DFT results

At the r2SCAN with HSE06's shift level, (HfO2)0.635(TiO2)0.198(SiO2)0.125(Ta2O5)0.042 glass (remark: a learned potential made the glass) shows a theoretical Tauc gap of 4.539 eV and a refractive index at 633 nm of 2.048.
According to r2SCAN with HSE06's shift, (SiO2)0.67(TiO2)0.266(B2O3)0.064 glass (remark: a learned potential made the glass) has a theoretical Tauc gap of 5.083 eV and a refractive index at 633 nm of 1.601.
According to r2SCAN with HSE06's shift, Ge35As28Se37 glass (remark: a learned potential made the glass; this method failed a lab check: Tauc gap, between like materials) has a theoretical Tauc gap of 0.876 eV.
According to r2SCAN with HSE06's shift, amorphous As15Se85 (remark: a learned potential made the glass; this method failed a lab check: Tauc gap, between like materials) has a theoretical Tauc gap of 1.420 eV.
At the r2SCAN with HSE06's shift level, (SiO2)0.663(P2O5)0.093(TiO2)0.174(La2O3)0.07 glass (remark: a learned potential made the glass) shows a theoretical Tauc gap of 4.682 eV and a refractive index at 633 nm of 1.649.
According to r2SCAN with HSE06's shift, amorphous Si69B31 oxide (remark: a learned potential made the glass) has a theoretical Tauc gap of 8.426 eV and a refractive index at 633 nm of 1.465.
According to r2SCAN with HSE06's shift, Si0.55Al0.45O0.851N0.616 glass (remark: a learned potential made the glass) has a theoretical Tauc gap of 5.112 eV and a refractive index at 633 nm of 1.766.
At the r2SCAN with HSE06's shift level, (Al2O3)0.638(HfO2)0.276(Lu2O3)0.086 glass (remark: a learned potential made the glass) shows a theoretical Tauc gap of 5.925 eV and a refractive index at 633 nm of 1.785.
According to r2SCAN with HSE06's shift, (SiO2)0.38(TiO2)0.38(HfO2)0.24 glass (remark: a learned potential made the glass) has a theoretical Tauc gap of 4.440 eV and a refractive index at 633 nm of 1.956.
At the r2SCAN with HSE06's shift level, Al0.42Si0.36Hf0.22O1.28N0.34 glass (remark: a learned potential made the glass) shows a theoretical Tauc gap of 4.746 eV and a refractive index at 633 nm of 1.826.
At the r2SCAN with HSE06's shift level, (HfO2)0.75(La2O3)0.206(Sc2O3)0.044 glass (remark: a learned potential made the glass) shows a theoretical Tauc gap of 5.317 eV and a refractive index at 633 nm of 2.055.
At the r2SCAN with HSE06's shift level, Si0.69Sr0.31O0.52N0.78 glass (remark: a learned potential made the glass) shows a theoretical Tauc gap of 4.584 eV and a refractive index at 633 nm of 1.872.
At the r2SCAN with HSE06's shift level, (SiO2)0.913(B2O3)0.087 glass (remark: a learned potential made the glass) shows a theoretical Tauc gap of 8.50 eV and a refractive index at 633 nm of 1.454.
At the r2SCAN with HSE06's shift level, amorphous 90.1TiO$_{2}$·9.9Al$_{2}$O$_{3}$ (remark: a learned potential made the glass) shows a theoretical Tauc gap of 4.105 eV and a refractive index at 633 nm of 2.312.
According to r2SCAN with HSE06's shift, amorphous Sn56Ga19Zn16In9 oxide (remark: a learned potential made the glass) has a theoretical Tauc gap of 2.39 eV and a refractive index at 633 nm of 2.046.
At the r2SCAN with HSE06's shift level, amorphous As24Ga8Se68 (remark: a learned potential made the glass; this method failed a lab check: Tauc gap, between like materials) shows a theoretical Tauc gap of 1.559 eV.
At the r2SCAN with HSE06's shift level, Ga20Ge28Si21Te31 glass (remark: a learned potential made the glass; this method failed a lab check: Tauc gap, between like materials) shows a theoretical Tauc gap of 0.674 eV.
At the r2SCAN with HSE06's shift level, amorphous Ta17Te83 oxide (remark: a learned potential made the glass) shows a theoretical Tauc gap of 3.79 eV and a refractive index at 633 nm of 2.179.
According to r2SCAN with HSE06's shift, (Al2O3)0.8(Y2O3)0.12(Sc2O3)0.08 glass (remark: a learned potential made the glass) has a theoretical Tauc gap of 5.927 eV and a refractive index at 633 nm of 1.763.
At the r2SCAN with HSE06's shift level, (In2O3)0.183(SnO2)0.367(SiO2)0.331(MgO)0.118 glass (remark: a learned potential made the glass) shows a theoretical Tauc gap of 3.136 eV and a refractive index at 633 nm of 1.872.
According to r2SCAN with HSE06's shift, amorphous As27Te29S27Se17 (remark: a learned potential made the glass; this method failed a lab check: Tauc gap, between like materials) has a theoretical Tauc gap of 1.095 eV.
According to r2SCAN with HSE06's shift, amorphous Hf75Si25 oxide (remark: a learned potential made the glass) has a theoretical Tauc gap of 5.694 eV and a refractive index at 633 nm of 1.941.
At the r2SCAN with HSE06's shift level, Si0.69Al0.31O1.165N0.453 glass (remark: a learned potential made the glass) shows a theoretical Tauc gap of 5.371 eV and a refractive index at 633 nm of 1.685.
According to r2SCAN with HSE06's shift, Al0.6Si0.4O1.093N0.404 glass (remark: a learned potential made the glass) has a theoretical Tauc gap of 5.280 eV and a refractive index at 633 nm of 1.743.